Simulation summary

| formula | space group | case | theory | lattice strain perpendicular to the (0001) planes [%] |
|---|---|---|---|---|
| InCuSi2O6 | R3, #146 | biaxial ε_∥ = +0.5%, (0001) plane | HSE06 | -0.327 |